DFT results

Calculations on NaTl$_{2}$VCl$_{6}$ (space group C2/m) with r2SCAN+U+rVV10 yield a cell volume per atom of 26.9 Å^3/atom. With r2SCAN+rVV10, we obtain for Hf2TiNi (space group P4/mmm) a cell volume per atom of 17.4 Å^3/atom.